With vdW-DF2, we obtain for CdBa₄Te₅ (I4/mmm) a conventional cell volume of 894.4 Å³ and a number of formula units Z of 2.
With DFT-r2SCAN, we obtain for Cr₃₂N₃ (P2/m) a unit cell volume of 432.9 Å³ and a number of formula units Z of 1.
Calculations on WTaN₂ (Imm2) with PET-OMat-S (machine-learned potential) yield a cell volume (16 atoms) of 170.9 Å³ and a volume per atom of 10.68 Å³.
Calculations on Co₂Li₇O₇ (P-31m) with DFT-r2SCAN yield a volume of the unit cell (Z = 1) of 143.5 Å³ and a volume per atom of 8.970 Å³.